## C11H12N2OS (space group P-1)
r2SCAN+rVV10 results
ΔE$_{hull}$: 149 meV/atom
cohesive energy (E$_{coh}$): 4.90 eV/atom
calculated density: 1.49 g/cm3